Simulation summary

ordered Mg0.25Zn0.75 in P63/mmc, #194 by r2SCAN meta-GGA -> average volume per atom 16.1 Å3/atom
Mg8B5N10I in Imma, #74, Be_B, site 8h at 0 0.11 0.1 by r2SCAN with HSE06 band edges (remark: further charges may be stable) -> full width at half maximum of the emission band at 300 K for electron capture at charge 0 0.50 eV
CdS (cadmium sulfide) in R3m, #160, Bi_S (site 3 of 3), 1 in 12 by HSE06 hybrid DFT (remark: doubtful: it includes the strain energy of another functional's geometry) -> substitution energy 3.17 eV
BeCd4Se5 in I-4, #82 by MACE-MPA-0 (machine-learned potential) -> lowest zone-centre optic mode frequency (negative when imaginary) 48.45 cm⁻¹
Ta5Sn in Cmmm, #65 by PET-MAD-S 1.6 (machine-learned potential) -> polycrystalline shear modulus in the Voigt-Reuss-Hill approximation 45.65 GPa, isotropic Young's modulus in the Voigt–Reuss–Hill (VRH) scheme 125.1 GPa, ν (Hill average) 0.370, aggregate compressional wave velocity V_P 3.791 km s⁻¹, v_t (polycrystal) 1.721 km s⁻¹, θ_D from the mean sound velocity 218.9 K
Rb7Li5Cd3Mn2Fe2Se14 in F222 by r2SCAN+rVV10 -> maximum on-site magnetic moment 4.18 Bohr magnetons, saturation magnetization 0.00 T, lowest energy among non-FM spin configurations, referenced to FM -230 meV per magnetic atom
Cs2Li2SiO4 in P-1 by r2SCAN meta-GGA -> energy above hull (E_hull) 0.0 meV/atom, cohesive energy of the solid 4.66 eV per atom, calculated density 4.30 g/cm³
HfPdCuIn in F-43m by r2SCAN meta-GGA -> Fermi-level DOS including spin-orbit effects 0.36 per eV per atom
RuCuZnAl in Pmmm by r2SCAN meta-GGA -> principal component of the electric field gradient at the aluminum site 2.38 ×10²¹ V/m², η_Q(Al) 0.75, absolute value of the nuclear quadrupole coupling constant of aluminum 8.44 MHz, highest nuclear quadrupole resonance frequency of aluminum 2.33 MHz
Ca2Ir3Al9 in C2/c, #15 by r2SCAN meta-GGA -> PDOS(E_F) of calcium 3d orbitals per eV per atom of Ca 0.41, PDOS(E_F) of iridium 5d orbitals per eV per atom of Ir 0.30, PDOS(E_F) of aluminum 3p orbitals per eV per atom of Al 0.27
TlAuBr2Cl2 in C2/c, #15 by r2SCAN+rVV10 shifted to the HSE06 gap -> n(0) 2.34, high-frequency relative permittivity 5.48, real refractive index (589 nm) 2.75, birefringence Δn at long wavelengths 0.170, Δn at 589 nm 0.415, direct optical absorption onset E_onset at 1 μm⁻¹ 2.38 eV
YOF (yttrium oxyfluoride) in Pnma, #62 by r2SCAN meta-GGA -> principal component of the electric field gradient at the fluorine site -3.07 ×10²¹ V/m², η_Q(F) 0.29
TiFe2Pt9 in P4/mmm, #123 by r2SCAN meta-GGA -> electronic density of states at the Fermi level N(E_F) 0.60 per eV per atom
Sr2SnBiP in P21/m, #11, p-type conduction by r2SCAN with spin–orbit coupling (remark: The undoped crystal's own electrons and holes change the coefficient by 10 μV/K or more up to 10¹⁹ per cm³ at 600 K and up to 10²⁰ at 900 K, and the second set's often at heavier doping and lower temperature too. Those values, of which some even have their sign reversed, hang on the gap, and on giving electrons and holes the same relaxation time. r2SCAN usually makes a gap too narrow. HSE06 gives these bands a gap of 0.40 eV) -> thermoelectric power (TEP) at 900 K with doping of 1e+18 per cubic centimetre -177 uV/K, thermoelectric power (TEP) at 900 K with doping of 1e+19 per cubic centimetre -54 uV/K, thermoelectric power (TEP) at 900 K with doping of 1e+20 per cubic centimetre 235 uV/K, thermoelectric power (TEP) at 900 K with doping of 1e+21 per cubic centimetre 92 uV/K
K2ZrSe2S in C2/c, #15 by r2SCAN+rVV10 -> hole eff. mass (3° from c) 0.36 m0, hole mass along the b-axis 8.8 m0, hole effective mass m_h* at 3° from the (100) normal 9.3 m0
Ag3InGa2Se6 in I-4, #82 by r2SCAN+rVV10 shifted to the HSE06 gap -> calculated energy difference ΔE (absorption onset minus band gap) 0.13 eV, direct optical absorption onset E_onset at 10 μm⁻¹ 2.60 eV, α_direct at λ = 589 nm 6.1 per μm, ideal solar cell efficiency for a 0.5 μm thick absorber with direct absorption only 29.6 %
Ba2Ir3InSn4 in P-4m2, #115 by r2SCAN meta-GGA -> ρ × λ (worst axis) 40.5 ×10⁻¹⁶ Ω m²
scheelite-type strontium tungstate, Sr_i by r2SCAN with HSE06 band edges (remark: further charges may be stable) -> no. of unpaired e⁻ (charge +2) 0.00, no. of unpaired e⁻ (charge +1) 1, no. of unpaired e⁻ (charge 0) 2
KRbRuS2Cl4 in I-4m2 by SCAN+rVV10 -> formation energy from the elements -1.11 eV per atom
Y12Fe5C15 in P-62m, #189 by r2SCAN meta-GGA -> maximum on-site magnetic moment 1.46 Bohr magnetons, saturation magnetization 0.00 T, absolute value of the spin polarization at E_F 0.00 %, lowest energy among non-FM spin configurations, referenced to FM -22 meV per magnetic atom
Sr7Zr(BO3)6 in R-3, #148, La_Sr, site 3a at 0 0 0 by r2SCAN with HSE06 band edges (remark: further charges may be stable) -> 300 K emission peak width (FWHM) for capture of a VBM hole by the 0 charge state 0.76 eV
BaMn2Bi2 in I4/mmm, #139 by r2SCAN+rVV10 -> electron band mass 0.40 m0
YMn2Ga5 in I4/mmm, #139 by r2SCAN meta-GGA -> nearest-neighbour Mn–Ga distance 2.60 Å, nearest-neighbour Y–Ga distance 2.89 Å
Pb4HgCl8 in C2/m, #12 by r2SCAN+rVV10 -> average QTAIM atomic volume of Pb 24.2 Å^3, average QTAIM atomic volume of Hg 40.4 Å^3, average QTAIM atomic volume of Cl 32.0 Å^3